First-principles data

Compound; Space group; Theory; ⟨q_Bader⟩(Mg) [e]; ⟨q_Bader⟩(Cu) [e]; ⟨q_Bader⟩(Au) [e]
Au2CuMg; P4/mmm; DFT (r2SCAN); 1.63; 0.16; -0.89